First-principles data

| Crystal | Symmetry | Theory | Unit cell volume [Å³] | Number of formula units Z |
|---|---|---|---|---|
| rock-salt aluminium antimonide | Fm-3m | DFT-PBE | 190.8 | 4 |